First-principles data

Within PET-OMAD-S (machine-learned potential), TiRu3 (Pm-3m, cubic) is found to have a lowest q = 0 optical phonon frequency ν_opt (minus sign if imaginary) of 138.2 cm^-1, an orientation-averaged linear thermal expansion coefficient αL(300 K) of 9.154 ppm/°C, a Grüneisen γ(300 K) of 2.483, a Cp(300 K) of 96.40 J/(mol K) and a standard entropy at 298.15 K of 133.56 J/(mol K).
Within r²SCAN, Sc5W2C7 (Cmmm, orthorhombic) is found to have a convex hull distance ΔE_hull of 0.0 meV/atom, an atomisation energy per atom of 6.96 eV per atom, a DOS at the Fermi level of 0.20 per eV per atom, a Sommerfeld parameter γ from the bare DOS at EF of 6.4 mJ/(mol K²), a crystallographic density Dx of 6.39 g/cm^3 and a heat of formation with spin-orbit effects included of -0.573 eV per atom.
Within r²SCAN, KTi5Se8 (C2/m, monoclinic) is found to have a convex hull distance ΔE_hull of 0.0 meV/atom, an atomisation energy per atom of 4.59 eV per atom, a DOS at the Fermi level of 0.42 per eV per atom, a Sommerfeld parameter γ from the bare DOS at EF of 13.7 mJ/(mol K²) and a crystallographic density Dx of 4.92 g/cm^3.
Within r²SCAN, AgScTiS4 (Imma, orthorhombic) is found to have a S_vib at 50 K of 22.4 J/(mol K), a S_vib at 100 K of 66.5 J/(mol K), a S_vib at 200 K of 149.1 J/(mol K), a S_vib at 298 K of 209.3 J/(mol K), a S_vib at 600 K of 325.5 J/(mol K) and a S_vib at 1000 K of 413.0 J/(mol K).
Within PBEsol, Mg6AlSn (P4/mmm, tetragonal) is found to have a lowest q = 0 optical phonon frequency ν_opt (minus sign if imaginary) of 86.08 cm^-1, an orientation-averaged linear thermal expansion coefficient αL(300 K) of 22.77 ppm/°C, a Grüneisen γ(300 K) of 1.720, a Cp(300 K) of 197.12 J/(mol K) and a standard entropy at 298.15 K of 265.28 J/(mol K).
ScHf2Zn3 (P4/mmm, tetragonal) was studied in r²SCAN, where its convex hull distance ΔE_hull equals 21 meV/atom, its atomisation energy per atom equals 3.81 eV per atom, its DOS at the Fermi level equals 0.64 per eV per atom, its Sommerfeld parameter γ from the bare DOS at EF equals 9.00 mJ/(mol K²), its crystallographic density Dx equals 9.26 g/cm^3 and its heat of formation with spin-orbit effects included equals -0.285 eV per atom.
ZnGaON (P1) was studied in r²SCAN, where its convex hull distance ΔE_hull equals 91 meV/atom, its atomisation energy per atom equals 4.05 eV per atom, its DOS at the Fermi level equals 0.02 per eV per atom, its Sommerfeld parameter γ from the bare DOS at EF equals 0.20 mJ/(mol K²) and its crystallographic density Dx equals 5.85 g/cm^3.
Within r²SCAN, RaSr3Pd2O4F4 (P4mm, tetragonal) is found to have a convex hull distance ΔE_hull of 73 meV/atom, an atomisation energy per atom of 4.93 eV per atom, a DOS at the Fermi level of 0.23 per eV per atom, a Sommerfeld parameter γ from the bare DOS at EF of 7.4 mJ/(mol K²), a crystallographic density Dx of 6.31 g/cm^3 and a heat of formation with spin-orbit effects included of -2.792 eV per atom.
Within r²SCAN, Pd2Pt3Al2 (C2/m) is found to have a convex hull distance ΔE_hull of 97 meV/atom, an atomisation energy per atom of 5.33 eV per atom, a DOS at the Fermi level of 0.47 per eV per atom, a Sommerfeld parameter γ from the bare DOS at EF of 7.77 mJ/(mol K²), a crystallographic density Dx of 13.58 g/cm^3 and a heat of formation with spin-orbit effects included of -0.674 eV per atom.
BaAg4Si2 (Cmmm, orthorhombic) was studied in r²SCAN, where its convex hull distance ΔE_hull equals 58 meV/atom, its atomisation energy per atom equals 3.43 eV per atom, its DOS at the Fermi level equals 0.40 per eV per atom, its Sommerfeld parameter γ from the bare DOS at EF equals 6.65 mJ/(mol K²) and its crystallographic density Dx equals 7.23 g/cm^3.
Within r²SCAN, EuPdP (P6_3/mmc, hexagonal) is found to have a S_vib at 50 K of 15.3 J/(mol K), a S_vib at 100 K of 43.8 J/(mol K), a S_vib at 200 K of 85.2 J/(mol K), a S_vib at 298 K of 112.5 J/(mol K), a S_vib at 600 K of 163.2 J/(mol K) and a S_vib at 1000 K of 201.3 J/(mol K).
Zr39Cu33Ti28 glass was studied in r²SCAN (remark: a learned potential made the glass; some cells are partly ordered), where its S_vib(300 K) equals 4.32 k_B per atom and its zero-point vibrational energy (ZPVE) equals 28.5 meV/atom.